Simulation summary

ZrW3S7Se (P3m1, No. 156) / r2SCAN+rVV10+SOC / volume of the conventional unit cell (Z = 1) 232.1 Å³
CuHfN2 (P3m1, No. 156) / PET-MAD-S 1.6 (machine-learned potential) / volume of the conventional unit cell (Z = 1) 46.06 Å³
HoCu2Ge2 (I4/mmm, No. 139) / r2SCAN+rVV10 / volume of the conventional unit cell 162.7 Å³ / number of formula units Z 2
B3PN2 (Cmc2_1, No. 36) / PBE / volume of the conventional unit cell (24 atoms) 185.9 Å³ / volume per atom 7.747 Å³
V3WIr4 (Imm2, No. 44) / PBEsol / volume of the conventional unit cell 221.1 Å³ / number of atoms in the cell 16
LaBi4Ni2O4 (I4/mmm) / r2SCAN+rVV10 / volume of the conventional unit cell (Z = 2) 418.4 Å³
TaMo3S7Se (P3m1, No. 156) / GFN1-xTB (tight binding) (remark: doubtful: it relaxed to a cell whose proportions differ from the given one's by over 8%) / volume of the conventional unit cell (Z = 1) 214.1 Å³
CuCo2Al3 (I4/mmm, No. 139) / HSE06 / volume of the conventional unit cell 281.4 Å³ / number of formula units Z 4
Ba3BeO4 (R-3c, No. 167) / SCAN / volume of the conventional unit cell (hexagonal axes, 48 atoms) 840.0 Å³
wurtzite CdS (P6_3mc, No. 186) / BLYP / volume of the conventional unit cell (Z = 2) 109.9 Å³ / volume per atom 27.47 Å³
C14H10Br2N2 (P2_1/c, No. 14) / r2SCAN+rVV10 / volume of the conventional unit cell 612.1 Å³ / number of formula units Z 2 / volume per atom 10.93 Å³
Ni3Sb (Pmmn, No. 59) / PET-OMat-S (machine-learned potential) / volume of the conventional unit cell 102.9 Å³ / number of atoms in the cell 8
Hf3TiO8 (Pmm2, No. 25) / PET-MAD-S 1.6 (machine-learned potential) / volume of the conventional unit cell 130.7 Å³ / number of formula units Z 1
GeTiN2 (R-3m) / PBE / volume of the conventional unit cell (hexagonal axes, 12 atoms) 133.3 Å³
inverse Heusler Fe2RhGe / r2SCAN / volume of the conventional unit cell 203.2 Å³ / number of formula units Z 4
MnFe2PdCo2 (P4mm) / rVV10 / volume of the conventional unit cell 76.42 Å³ / number of formula units Z 1